Computed values

compound  space group  theory  result
V4GaC3  P63/mmc  r2SCAN  unit cell volume (16 atoms) 165.3 Å³
chalcopyrite MgSiAs2  I-42d  LDA  unit cell volume 364.8 Å³; number of atoms in the cell 16; volume per atom 22.80 Å³
Al1 I2 Pd4 Ru1  I4/mmm  PBE+D3(BJ)  volume of the unit cell (16 atoms) 314.2 Å³; volume per atom 19.64 Å³
C1 N2 Nb1 Ta2  P3m1  PBEsol  unit-cell volume 64.99 Å³; number of atoms in the cell 6